| Formula | Symmetry | System | Method | Remark | Result |
|---|---|---|---|---|---|
| Mg2Nb2O7 | P-1 | electrons | HSE06 + SOC | - | maximum PF/τ at 300 K 7.2 ×10¹⁰ W/(m K² s); maximum PF/τ at 600 K 8.7 ×10¹⁰ W/(m K² s); maximum PF/τ at 900 K 8.5 ×10¹⁰ W/(m K² s) |
| orthorhombic ZrTi2Al3 | Cmmm | - | DFT-r2SCAN | - | logarithmic volume derivative of the magnetic moment 2.29; bulk modulus 112 GPa |
| monoclinic Zr4IrPd3 | Pm | - | DFT-r2SCAN | - | ħω_p (intraband, unscreened) 2.88 eV; minimum unscreened ħω_p over polarizations 2.66 eV; lowest plasmon frequency 14.38 eV; opaque-surface solar absorptance α_sol 45 %; visible light transmittance of a 10 nm film 26 %; spectral width of the indefinite-permittivity range 0.00 eV |
| monoclinic Y3PdSi3 | C2/m | - | DFT-r2SCAN | - | interband imaginary permittivity ε″ at 0.5 eV 47; interband imaginary permittivity ε″ at 0.75 eV 38; interband imaginary permittivity ε″ at 1 eV 27; interband imaginary permittivity ε″ at 1.25 eV 15; interband imaginary permittivity ε″ at 1.5 eV 13; interband imaginary permittivity ε″ at 2 eV 14 |
| WSi | P4/nmm | - | PBEsol + SOC | - | ρ (I ∥ a) at 300 K 17 μΩ-cm; resistivity ρ_c at T = 300 K 17 μΩ-cm |
| monoclinic C13H22O3 | P21 | - | r2SCAN+rVV10 | - | nearest-neighbour bond length d(H–O) 0.98 Å; nearest-neighbour bond length d(C–H) 1.09 Å; nearest-neighbour bond length d(C–O) 1.22 Å; minimum C–C interatomic distance 1.49 Å |
| CaSn2Sb2 | Cmcm | 121Sb Mössbauer spectrum | r2SCAN+rVV10 | - | site-averaged isomer shift δ_IS (rel. to InSb) -1.45 mm/s |
| (010) double perovskite La2CoPtO6 surface | - | 11.6 Å film | DFT-PBEsol | - | surface ionization potential 4.78 eV |
| GaAs (gallium arsenide) | - | defect pair of an arsenic-site vacancy and a substitutional zinc impurity at the gallium site (VAs–ZnGa) | DFT-HSE06 | v_As can rearrange into a lower defect | association energy (Zn_{Ga}^{-} + V_{As}^{3+} → (Zn_{Ga}-V_{As})^{2+}, positive if bound) 1.22 eV; association energy (Zn_{Ga}^{-} + V_{As}^{+} → (Zn_{Ga}-V_{As})^{0}, positive if bound) 0.75 eV |
| tetragonal Cu3BSe4 | I-42m | - | DFT-r2SCAN | - | total magnetic moment per atom 0.00 μB/atom |
| film of Cs (110) (Im-3m) on La2O2S (01-11) (P-3m1) | - | - | r2SCAN+rVV10 with HSE06 band edges | this method failed a lab check: a barrier's change between two metals on one substrate | n-SBH 0.389 eV; p-SBH 3.69 eV |
| Ba3SrCa2Mo2O12 | P-4m2 | - | GW (G₀W₀@r2SCAN) | - | VBM quasiparticle weight Z 0.74; QP weight at the CBM 0.79; calculated band gap including spin-orbit coupling 3.87 eV |